Simulation summary

## triclinic C26H28N6 (space group P-1)
r²SCAN+rVV10 results
energy above hull: 194 meV/atom
cohesive energy: 4.92 eV/atom
density: 1.27 g/cm³

## triclinic C12H42Cl14N6Pb (space group P-1)
r²SCAN+rVV10 results
energy above hull: 84 meV/atom
cohesive energy: 3.68 eV/atom
density: 1.94 g/cm³
formation energy with spin-orbit coupling: -0.464 eV/atom

## USeCl (space group P-1)
r²SCAN+rVV10 results
energy above hull: 69 meV/atom
cohesive energy: 5.23 eV/atom
density: 6.80 g/cm³
formation energy with spin-orbit coupling: -1.843 eV/atom

## triclinic CuK2O8Se2 (space group P-1)
DFT-r2SCAN results
energy above hull: 0.0 meV/atom
cohesive energy: 3.74 eV/atom
density: 3.05 g/cm³

## orthorhombic Li5N4Tc (space group Pmmn)
DFT-r2SCAN results
energy above hull: 0.0 meV/atom
cohesive energy: 4.03 eV/atom
density: 2.95 g/cm³

## monoclinic Cl7InSn3 (space group C2/m)
r²SCAN+rVV10 results
energy above hull: 92 meV/atom
cohesive energy: 3.12 eV/atom
density: 3.91 g/cm³
formation energy with spin-orbit coupling: -1.093 eV/atom

## RbK2AsO4 (space group I-42m)
DFT-r2SCAN results
energy above hull: 36 meV/atom
cohesive energy: 3.92 eV/atom
density: 3.26 g/cm³

## LiYAuGa (space group F-43m)
DFT-r2SCAN results
energy above hull: 44 meV/atom
cohesive energy: 3.66 eV/atom
density: 8.25 g/cm³
formation energy with spin-orbit coupling: -0.695 eV/atom

## monoclinic CoIrLi4O6 (space group C2)
r²SCAN+U results
energy above hull: 24 meV/atom
density: 6.02 g/cm³
formation energy with spin-orbit coupling: -1.706 eV/atom

## tetragonal ordered Rb0.5Na0.5TaO3 (space group P4/mmm)
DFT-r2SCAN results
energy above hull: 24 meV/atom
cohesive energy: 6.33 eV/atom
density: 7.42 g/cm³
formation energy with spin-orbit coupling: -2.849 eV/atom

## tetragonal Fe4Si3Ti (space group P4/mmm)
DFT-r2SCAN results
energy above hull: 0.0 meV/atom
cohesive energy: 5.08 eV/atom
density: 6.90 g/cm³

## triclinic CuF6Zr (space group P-1)
DFT-r2SCAN results
energy above hull: 44 meV/atom
cohesive energy: 5.03 eV/atom
density: 3.90 g/cm³

## monoclinic C15H16O2 (space group P21)
r²SCAN+rVV10 results
energy above hull: 179 meV/atom
cohesive energy: 4.94 eV/atom
density: 1.46 g/cm³

## triclinic Ba3Bi2F12 (space group P1)
DFT-r2SCAN results
energy above hull: 68 meV/atom
cohesive energy: 4.67 eV/atom
density: 6.03 g/cm³
formation energy with spin-orbit coupling: -3.355 eV/atom

## Li2NbVS4 (space group P-6m2)
DFT-r2SCAN results
energy above hull: 18 meV/atom
cohesive energy: 4.68 eV/atom
density: 3.84 g/cm³

## K3Li3MgBr8 (space group R-3m)
r²SCAN+rVV10 results
energy above hull: 39 meV/atom
cohesive energy: 3.22 eV/atom
density: 3.19 g/cm³

## cubic Cl6Fr2KMo (space group Fm-3m)
r²SCAN+U+rVV10 results
energy above hull: 0.0 meV/atom
density: 4.19 g/cm³
formation energy with spin-orbit coupling: -1.946 eV/atom

## monoclinic MoTe3 (space group P21/c)
r²SCAN+rVV10 results
energy above hull: 58 meV/atom
cohesive energy: 3.55 eV/atom
density: 7.16 g/cm³
formation energy with spin-orbit coupling: -0.167 eV/atom

## tetragonal F8Na2U (space group I4/mmm)
DFT-r2SCAN results
energy above hull: 0.0 meV/atom
cohesive energy: 4.68 eV/atom
density: 4.58 g/cm³
formation energy with spin-orbit coupling: -3.376 eV/atom

## trigonal Fr3Cm(PO4)2 (space group P-3m1)
DFT-r2SCAN results
energy above hull: 9 meV/atom
density: 6.89 g/cm³
net moment: 0.00 μB per formula unit
formation energy with spin-orbit coupling: -2.662 eV/atom

## monoclinic CaCl2H (space group C2/m)
r²SCAN+rVV10 results
energy above hull: 38 meV/atom
cohesive energy: 3.86 eV/atom
density: 2.04 g/cm³

## monoclinic BaP3 (space group P21/c)
r²SCAN+rVV10 results
energy above hull: 12 meV/atom
cohesive energy: 4.05 eV/atom
density: 3.83 g/cm³

## monoclinic NaP2S6Sb (space group P21/c)
DFT-r2SCAN results
energy above hull: 0.0 meV/atom
cohesive energy: 3.34 eV/atom
density: 2.86 g/cm³
formation energy with spin-orbit coupling: -0.526 eV/atom

## C28H26Mn2N4O10 (space group P-1)
r²SCAN+rVV10 results
energy above hull: 168 meV/atom
cohesive energy: 5.13 eV/atom
density: 1.74 g/cm³